Task: estimate the r²SCAN result for NiCo₂MgC (P4/mmm) (remark: With all its spins parallel, the crystal lies 27 meV per spin above this order in r2SCAN, which is far more than in the model. So its spins don't follow the model, and none of these values can be relied on).
Answer: Curie Weiss temperature 1040 K

Task: estimate the r2SCAN+rVV10 result for WMoS4 (Cmm2).
Answer: electron mass (along a) 0.67 m_e, electron mass (along c) 0.73 m_e and electron mass (along b) 0.78 m_e

Q: What does HSE give for an interstitial oxygen impurity at the film-substrate interface of Si₀.₅Ge₀.₅ on Ge(001) (incorporated dose: 1.55x10^14 at/cm2) (remark: the alloy is an ordered stand-in)?
A: The segregation energy (from the interior of Ge) is -1.80 eV, the segregation energy (from the interior of Si0.5Ge0.5) is 0.01 eV, the partition energy (inside Si0.5Ge0.5 less inside Ge) is -1.80 eV and the shift of the band offsets (Si0.5Ge0.5 less Ge) is 0.05 eV.

Q: What does DFT-LDA give for Al2SSe2 (Cc) (+2% biaxial strain in the (010) plane)?
A: The energy relative to the unstrained cell is 3.944 meV/atom and the mean in-plane stress, positive in tension is 1.397 GPa.

Task: estimate the r²SCAN result for Fe₂Ca₂As₂N (C2/m).
Answer: largest spin moment within a sphere 2.68 μB

Task: estimate the HSE06 with spin–orbit coupling result for electrons in C14H28N2O12Zn (P-1) (remark: The electrons are so heavy that they may hop rather than move in bands, which the calculation assumes).
Answer: highest power factor over relaxation time (300 K) 1.1 ×10¹⁰ W/(m K² s), highest power factor over relaxation time (600 K) 0.63 ×10¹⁰ W/(m K² s) and highest power factor over relaxation time (900 K) 0.43 ×10¹⁰ W/(m K² s)

Q: What does HSE give for MnPb₂NaF₁₁ (C2/m)?
A: The calculated band gap is 1.4 eV.

Q: What does r2SCAN+rVV10 give for InMnLuSe₃ (Cmcm)?
A: The net magnetic moment is 0.0 μB/atom.

Q: What does PET-MAD-S 1.6 (machine-learned potential) give for Be2HgZnSeTe3 (Pmm2)?
A: The transverse speed of sound in a polycrystal is 2.144 km/s and the elastic Debye temperature is 241.1 K.

Q: What does HSE give for a film, in (100) orientation, of AlZn₂Cu (around 9 Å in thickness, indices relative to the ordered structure's axes, outermost Al exchanged for Au) (remark: doubtful)?
A: The density of states within about 0.2 eV of the Fermi level is 0.238 states/eV per atom.

Task: estimate the r²SCAN result for a (011̄2)-oriented surface of Zn₄Ag₂Li₃ (P3̄m1).
Answer: surface energy 0.9 J/m2

Q: What does r2SCAN linear response give for perovskite sodium nickel fluoride (transition: Néel)?
A: The mean-field Néel temperature by linear response is 257 K, the Curie-Weiss temperature by linear response is -257 K, the magnon bandwidth by linear response is 70 meV and the magnon speed by linear response is 23.9 km/s.
Experimentally, it has a Curie-Weiss temperature of -280 K (orthorhombic).